When alpha-ferric oxide is calculated with r²SCAN, the bulk modulus B is 211 GPa. Measurements on it find a bulk modulus of 202.7 GPa (hematite, polycrystal, 298 K, isothermal, ultrasonic interferometry).
We ran r²SCAN on Ba3InGaGe2 in Imm2 and found that its plasma frequency ωp is 2.14 eV, its rms electron group velocity at EF is 3.88 ×10⁵ m/s, its interconnect figure of merit ρλ is 43.9 ×10⁻¹⁶ Ω m², its ħω_p,min is 0.70 eV, its plasma frequency along the direction where it is highest is 2.96 eV and its resistivity scaling figure of merit ρλ for the best axis is 24.0 ×10⁻¹⁶ Ω m².